{"formula": "Zn2SSe", "sg": "P-4m2", "case": "under biaxial strain of -3% in the (001) plane, other dimensions fixed", "xc": "PET-OMAD-S+D3(BJ) (machine-learned potential)", "E(ε) − E(0) [meV/atom]": 19.54, "avg. in-plane stress (+ = tension) [GPa]": -5.575}